Computed values

Formula & Symmetry & Functional & Remark & Result \\
\hline
Ba2MgBi2 & Cmc21, orthorhombic & HSE06 + spin-orbit coupling & - & intrinsic S at T = 300 K (DOS scattering model) -723 μV K⁻¹; intrinsic S at T = 600 K (DOS scattering model) -358 μV K⁻¹; intrinsic S at T = 900 K (DOS scattering model) -227 μV K⁻¹ \\
ordered BeSn0.5Ge0.5P2 & I-4, tetragonal & HSE06 + spin-orbit coupling & - & intrinsic S at T = 900 K (DOS scattering model) 134 μV K⁻¹ \\
wurtz-stannite AgCd2GaSe4 & Pmn21, orthorhombic & HSE06 + spin-orbit coupling & - & intrinsic S at T = 900 K (DOS scattering model) -818 μV K⁻¹ \\
Ca2Mg2As2O & I4/mmm, tetragonal & r²SCAN + spin-orbit coupling & - & intrinsic S at T = 900 K (DOS scattering model) -744 μV K⁻¹ \\
AgIn(SeO4)2 & C2/m, monoclinic & r²SCAN + spin-orbit coupling & The undoped crystal's own electrons and holes change the coefficient by 10 μV/K or more up to 10¹⁸ per cm³ at 900 K, and the second set's often at heavier doping and lower temperature too. Those values hang on the gap, and on giving electrons and holes the same relaxation time. r2SCAN usually makes a gap too narrow. HSE06 gives these bands a gap of 2.76 eV; The holes are so heavy that they may hop rather than move in bands, which the calculation assumes & intrinsic S at T = 900 K (DOS scattering model) -763 μV K⁻¹ \\
HgBeSe2 & I-42d, tetragonal & HSE06 + spin-orbit coupling & - & intrinsic S at T = 900 K (DOS scattering model) -978 μV K⁻¹ \\
CdI2-type SiS2 & P-3m1 & r²SCAN + spin-orbit coupling & - & intrinsic S at T = 900 K (DOS scattering model) -823 μV K⁻¹ \\
orthorhombic Bi2Se3 & Pnma & r²SCAN + spin-orbit coupling & The undoped crystal's own electrons and holes change the coefficient by 10 μV/K or more up to 10¹⁸ per cm³ at 600 K and up to 10¹⁹ at 900 K, and the second set's often at heavier doping and lower temperature too. Those values, of which some even have their sign reversed, hang on the gap, and on giving electrons and holes the same relaxation time. r2SCAN usually makes a gap too narrow. HSE06 gives these bands a gap of 0.99 eV & intrinsic S at T = 600 K (DOS scattering model) -544 μV K⁻¹; intrinsic S at T = 900 K (DOS scattering model) -374 μV K⁻¹ \\
Mg5Pd10Si16 & F-43m, cubic & r²SCAN + spin-orbit coupling & The undoped crystal's own electrons and holes change the coefficient by 10 μV/K or more up to 10²¹ per cm³ at 300 K, up to 10²¹ at 600 K and up to 10²¹ at 900 K, and the second set's often at heavier doping and lower temperature too. Those values, of which some even have their sign reversed, hang on the overlap, and on giving electrons and holes the same relaxation time. HSE06 gives these bands no gap & intrinsic S at T = 300 K (DOS scattering model) -4 μV K⁻¹; intrinsic S at T = 600 K (DOS scattering model) -15 μV K⁻¹; intrinsic S at T = 900 K (DOS scattering model) 9 μV K⁻¹ \\
Ba2BiSbS5 & Cmc21, orthorhombic & HSE06 + spin-orbit coupling & - & intrinsic S at T = 300 K (DOS scattering model) -264 μV K⁻¹; intrinsic S at T = 600 K (DOS scattering model) -83 μV K⁻¹; intrinsic S at T = 900 K (DOS scattering model) -6 μV K⁻¹ \\
ordered Cd0.6Zn0.4Te0.2Se0.8 & Imm2, orthorhombic & r²SCAN + spin-orbit coupling & The undoped crystal's own electrons and holes change the coefficient by 10 μV/K or more up to 10¹⁸ per cm³ at 900 K, and the second set's often at heavier doping and lower temperature too. Those values hang on the gap, and on giving electrons and holes the same relaxation time. r2SCAN usually makes a gap too narrow. HSE06 gives these bands a gap of 1.21 eV & intrinsic S at T = 600 K (DOS scattering model) -664 μV K⁻¹; intrinsic S at T = 900 K (DOS scattering model) -442 μV K⁻¹ \\
SrCuScS3 & Cmcm & r²SCAN + spin-orbit coupling & The undoped crystal's own electrons and holes change the coefficient by 10 μV/K or more up to 10¹⁸ per cm³ at 900 K, and the second set's often at heavier doping and lower temperature too. Those values hang on the gap, and on giving electrons and holes the same relaxation time. r2SCAN usually makes a gap too narrow & intrinsic S at T = 600 K (DOS scattering model) -325 μV K⁻¹; intrinsic S at T = 900 K (DOS scattering model) -317 μV K⁻¹ \\
AlB2-type TiB2 & P6/mmm & r²SCAN + spin-orbit coupling & The undoped crystal's own electrons and holes change the coefficient by 10 μV/K or more up to 10²¹ per cm³ at 300 K, up to 10²¹ at 600 K and up to 10²¹ at 900 K, and the second set's often at heavier doping and lower temperature too. Those values, of which some even have their sign reversed, hang on the overlap, and on giving electrons and holes the same relaxation time. r2SCAN can close a real gap & intrinsic S at T = 300 K (DOS scattering model) 2 μV K⁻¹; intrinsic S at T = 600 K (DOS scattering model) -6 μV K⁻¹; intrinsic S at T = 900 K (DOS scattering model) -9 μV K⁻¹ \\
Pd5ZnSe & P4/mmm, tetragonal & r²SCAN + spin-orbit coupling & The undoped crystal's own electrons and holes change the coefficient by 10 μV/K or more up to 10²¹ per cm³ at 300 K, up to 10²¹ at 600 K and up to 10²¹ at 900 K, and the second set's often at heavier doping and lower temperature too. Those values hang on the overlap, and on giving electrons and holes the same relaxation time. r2SCAN can close a real gap. HSE06 gives these bands no gap & intrinsic S at T = 300 K (DOS scattering model) 26 μV K⁻¹; intrinsic S at T = 600 K (DOS scattering model) 34 μV K⁻¹; intrinsic S at T = 900 K (DOS scattering model) 33 μV K⁻¹ \\
SrAg2Se2 & P-3m1, trigonal & HSE06 + spin-orbit coupling & - & intrinsic S at T = 900 K (DOS scattering model) -786 μV K⁻¹ \\
ordered Mg0.25Hg0.5Cd0.25S & I-42m, tetragonal & r²SCAN + spin-orbit coupling & The undoped crystal's own electrons and holes change the coefficient by 10 μV/K or more up to 10¹⁸ per cm³ at 900 K, and the second set's often at heavier doping and lower temperature too. Those values hang on the gap, and on giving electrons and holes the same relaxation time. r2SCAN usually makes a gap too narrow. HSE06 gives these bands a gap of 1.74 eV & intrinsic S at T = 600 K (DOS scattering model) -941 μV K⁻¹; intrinsic S at T = 900 K (DOS scattering model) -616 μV K⁻¹ \\